Q: What does r²SCAN, harmonic give for Y₆AlSi₂ (space group Immm)?
A: The maximum phonon frequency (r2SCAN) is 410 cm-1, the min. cell-doubling phonon freq. (r2SCAN, imaginary as negative) is 43 cm-1, the ratio of upper to lower edge energy of the lowest-energy phonon gap with the r2SCAN meta-GGA (taken as 1 if gapless) is 1.08 and the volumetric lattice heat capacity C_V/V at 298 K from r2SCAN harmonic phonons is 1.495 MJ/(m³·K).